PET-OMat-S (machine-learned potential) run on tetragonal LaRh2InSb (I4mm) finished: unit cell volume (Z = 2) = 224.8 Å³
HSE12s run on L12 TiIr3 (Pm-3m) finished: volume of the conventional unit cell (Z = 1) = 55.98 Å³, volume per atom = 13.99 Å³
PBEsol run on orthorhombic Y2ScGaN4 (Pmmm) finished: unit cell volume = 100.7 Å³, number of formula units Z = 1
PET-OMAD-S (machine-learned potential) run on orthorhombic Nb3Mo (Fmmm) finished: volume of the unit cell (Z = 8) = 540.3 Å³
r²SCAN run on triclinic KSnSe2S (P-1) finished: unit-cell volume = 308.1 Å³, number of atoms in the cell = 10
r²SCAN run on orthorhombic Ca2Pb4Te3Se3 (Pmmm) finished: unit-cell volume = 379.4 Å³, number of formula units Z = 1
LAK run on hexagonal RuB (P-6m2) finished: unit cell volume (Z = 1) = 20.69 Å³, volume per atom = 10.35 Å³
PET-OMAD-S+D3(BJ) (machine-learned potential) run on monoclinic Cs2SrZn2S4 (C2/m) finished: volume of the conventional unit cell (Z = 2) = 457.9 Å³, volume per atom = 25.44 Å³
PET-OMat-S+D3(BJ) (machine-learned potential) run on monoclinic MgZn3Si4N8 (C2) finished: unit cell volume = 331.1 Å³, number of formula units Z = 2
r²SCAN+rVV10 run on Pb4MgSeS4 (P3m1) finished: unit cell volume (10 atoms) = 267.3 Å³
PBEsol run on tetragonal BaSrMo2O6 (P4/mmm) finished: volume of the conventional unit cell = 126.0 Å³, number of formula units Z = 1
r²SCAN+rVV10 run on triclinic InBr2Cl (P1) finished: unit cell volume = 235.6 Å³, number of formula units Z = 2
r²SCAN run on CoRhIr6 (P4/mmm) finished: unit-cell volume (8 atoms) = 110.5 Å³
r²SCAN run on tetragonal Mo5AlGe2 (I4/mcm) finished: volume of the unit cell = 481.9 Å³, number of atoms in the cell = 32, volume per atom = 15.06 Å³
r²SCAN run on orthorhombic BaNiAl4 (Pmma) finished: volume of the conventional unit cell (12 atoms) = 248.4 Å³
PBE run on monoclinic CoPdNi2Ge4 (Pm) finished: cell volume V = 115.5 Å³, number of atoms in the cell = 8, volume per atom = 14.44 Å³